formula  space group  functional  result
LiSr2AgP2  Pmma  DFT (PBEsol)  cell volume V 264.6 Å³; number of formula units Z 2
In3GaN3Sb  Pm  r2SCAN meta-GGA  volume of the conventional unit cell (8 atoms) 153.4 Å³
SrLaAu4  Cmmm  DFT (PBEsol)  volume of the unit cell 289.6 Å³; number of formula units Z 2; volume per atom 24.13 Å³
CsNaZnCl4  I-4  r2SCANh  conventional cell volume 463.1 Å³; number of atoms in the cell 14; volume per atom 33.08 Å³
ZrCuSiAs  P4/nmm, #129  DFT (PBE)  unit cell volume (Z = 2) 130.8 Å³; volume per atom 16.35 Å³
palladium monosilicide  P4/nmm, #129  HSEsol+SOC  cell volume V (Z = 2) 55.00 Å³; volume per atom 13.75 Å³
Ba2CuWO6  C2/c  r2SCAN meta-GGA  unit cell volume (Z = 4) 536.0 Å³; volume per atom 13.40 Å³
Ga2PAs  C2/m, #12  DFT (PBEsol)  unit cell volume (16 atoms) 344.2 Å³; volume per atom 21.51 Å³
NiHf3S6  P31m  r2SCAN meta-GGA  cell volume V 199.6 Å³; number of formula units Z 1; volume per atom 19.96 Å³
Ac2TeI2  R-3m, #166  DFT (PBE)  cell volume (hexagonal axes) 689.1 Å³; number of atoms in the cell 15; volume per atom 45.94 Å³
LiSnBr3  P21/m, #11  r2SCAN+rVV10  unit cell volume 302.6 Å³; number of atoms in the cell 10
CsRbHOCl  P1, #1  HSE06 hybrid DFT  volume of the conventional unit cell (5 atoms) 143.3 Å³; volume per atom 28.66 Å³
TiHg  P4/nmm, #129  r2SCAN meta-GGA  cell volume V (4 atoms) 76.00 Å³
Ta2Ir2Au  P4/mbm, #127  r2SCAN meta-GGA  conventional cell volume (10 atoms) 168.9 Å³; volume per atom 16.89 Å³
D023 zirconium trialuminide  -  B3LYP  volume of the unit cell (16 atoms) 282.7 Å³
Y5Mg  P-6m2, #187  DFT (PBEsol)  conventional cell volume (Z = 1) 180.9 Å³
BaSr2CaSn2Ti2O12  R3m, #160  MACE-MPA-0 (machine-learned potential)  unit-cell volume (hexagonal axes, 60 atoms) 791.6 Å³; volume per atom 13.19 Å³
Zn2AsCl  I-42d, #122  r2SCAN+rVV10  unit-cell volume 365.4 Å³; number of formula units Z 4; volume per atom 22.84 Å³
Ge3Si  P-4m2, #115  DFT (PBE)  unit cell volume 91.91 Å³; number of atoms in the cell 4
LuAgS2  C2, #5  DFT (PBEsol)  cell volume 163.2 Å³; number of atoms in the cell 8
TiIrSi  Pnma, #62  HSE12  volume of the unit cell (12 atoms) 170.6 Å³
CoNi2Cu  R3m, #160  EAM (force field)  cell volume (hexagonal axes) 134.0 Å³; number of atoms in the cell 12
weberite-type Y3TaO7  C2221, #20  SevenNet-0 (machine-learned potential)  unit cell volume (Z = 4) 603.4 Å³
Hg4Sn2S5Te  P3m1, #156  MACE-MPA-0 (machine-learned potential)  volume of the conventional unit cell 286.4 Å³; number of formula units Z 1; volume per atom 23.87 Å³
Ca4AlAs  P4/mmm, #123  BEEF-vdW  cell volume (Z = 1) 196.5 Å³
Hg3SSe2  Cmc21, #36  r2SCAN+rVV10  cell volume 668.0 Å³; number of atoms in the cell 24
vanadium(IV) oxyfluoride  Pna21, #33  r2SCAN+U  volume of the unit cell 203.7 Å³; number of atoms in the cell 16
Tl3NbSe4  I-43m, #217  RPBE  volume of the conventional unit cell (Z = 2) 566.7 Å³
SrMg2Cu2  I4/mmm, #139  r2SCAN meta-GGA  volume of the conventional unit cell 220.1 Å³; number of formula units Z 2
FeSc2O4(OH)  R3m, #160  r2SCAN meta-GGA  volume of the conventional unit cell (hexagonal axes) 294.0 Å³; number of formula units Z 3
Ti7Ni6  R-3m, #166  optPBE-vdW  unit cell volume (hexagonal axes) 538.1 Å³; number of atoms in the cell 39
Ba2CaB2Se4O2  P-1  r2SCAN meta-GGA  volume of the conventional unit cell (Z = 1) 260.7 Å³